First-principles data

r2SCAN gives Ge$_5$SeS$_4$ (C2/m) a 400–700 nm absorption cross section per volume of a sphere in water in the small-particle limit of 6.4 μm²/μm³ and a 700–1350 nm absorption cross section per volume of a sphere in water in the small-particle limit of 1.6 μm²/μm³.

r2SCAN gives Rh$_2$SiSb (Pmc2$_1$) a 400–700 nm absorption cross section per volume of a sphere in water in the small-particle limit of 10 μm²/μm³ and a 700–1350 nm absorption cross section per volume of a sphere in water in the small-particle limit of 3.7 μm²/μm³.

r2SCAN predicts that strontium silver zinc germanide (Sr$_2$Ag$_3$ZnGe$_4$) (P-4m2) has a 400–700 nm absorption cross section per volume of a sphere in water in the small-particle limit of 22 μm²/μm³ and a 700–1350 nm absorption cross section per volume of a sphere in water in the small-particle limit of 7.1 μm²/μm³.

r2SCAN predicts that MoCrAl2B2 (Amm2) has a 400–700 nm absorption cross section per volume of a sphere in water in the small-particle limit of 7.5 μm²/μm³ and a 700–1350 nm absorption cross section per volume of a sphere in water in the small-particle limit of 3.4 μm²/μm³.

r2SCAN gives hafnium nickel ruthenium boride (HfNiRu$_2$B) (P4/mmm) a 400–700 nm absorption cross section per volume of a sphere in water in the small-particle limit of 8.6 μm²/μm³ and a 700–1350 nm absorption cross section per volume of a sphere in water in the small-particle limit of 3.4 μm²/μm³.

r²SCAN+U predicts that perovskite LaNiO$_3$ (R-3c) has a 400–700 nm absorption cross section per volume of a sphere in water in the small-particle limit of 17 μm²/μm³ and a 700–1350 nm absorption cross section per volume of a sphere in water in the small-particle limit of 17 μm²/μm³.

r2SCAN gives strontium lanthanum silver silicide (SrLaAgSi$_3$) (Fmmm) a 400–700 nm absorption cross section per volume of a sphere in water in the small-particle limit of 12 μm²/μm³ and a 700–1350 nm absorption cross section per volume of a sphere in water in the small-particle limit of 7.0 μm²/μm³.

r2SCAN gives intermetallic BaSr$_2$Mg$_2$ (P4/mbm) a 400–700 nm absorption cross section per volume of a sphere in water in the small-particle limit of 36 μm²/μm³ and a 700–1350 nm absorption cross section per volume of a sphere in water in the small-particle limit of 8.1 μm²/μm³.

r2SCAN gives intermetallic Ta$_6$Ru$_5$Pt (Immm) a 400–700 nm absorption cross section per volume of a sphere in water in the small-particle limit of 8.9 μm²/μm³ and a 700–1350 nm absorption cross section per volume of a sphere in water in the small-particle limit of 5.9 μm²/μm³.

r2SCAN predicts that intermetallic Hf$_2$V$_3$Mo (R-3m) has a 400–700 nm absorption cross section per volume of a sphere in water in the small-particle limit of 9.7 μm²/μm³ and a 700–1350 nm absorption cross section per volume of a sphere in water in the small-particle limit of 3.8 μm²/μm³.

r²SCAN+rVV10 predicts that Sr$_2$CuAsP (Pmmn) has a 400–700 nm absorption cross section per volume of a sphere in water in the small-particle limit of 12 μm²/μm³ and a 700–1350 nm absorption cross section per volume of a sphere in water in the small-particle limit of 9.8 μm²/μm³.

r2SCAN predicts that intermetallic YSc$_4$In$_{15}$ (P4/mmm) has a 400–700 nm absorption cross section per volume of a sphere in water in the small-particle limit of 14 μm²/μm³ and a 700–1350 nm absorption cross section per volume of a sphere in water in the small-particle limit of 3.4 μm²/μm³.

r2SCAN gives lutetium molybdenum sulfide (LuMo$_6$S$_8$) (R-3) a 400–700 nm absorption cross section per volume of a sphere in water in the small-particle limit of 8.1 μm²/μm³ and a 700–1350 nm absorption cross section per volume of a sphere in water in the small-particle limit of 1.1 μm²/μm³.

r²SCAN+rVV10 predicts that yttrium bismuth sulfide (Y$_2$BiS) (R-3m) has a 400–700 nm absorption cross section per volume of a sphere in water in the small-particle limit of 14 μm²/μm³ and a 700–1350 nm absorption cross section per volume of a sphere in water in the small-particle limit of 9.8 μm²/μm³.

r2SCAN gives AuCu3-type LaTl$_3$ a 400–700 nm absorption cross section per volume of a sphere in water in the small-particle limit of 22 μm²/μm³ and a 700–1350 nm absorption cross section per volume of a sphere in water in the small-particle limit of 3.3 μm²/μm³.

r2SCAN predicts that RhAl6 (Cmcm) has a 400–700 nm absorption cross section per volume of a sphere in water in the small-particle limit of 8.8 μm²/μm³ and a 700–1350 nm absorption cross section per volume of a sphere in water in the small-particle limit of 2.9 μm²/μm³.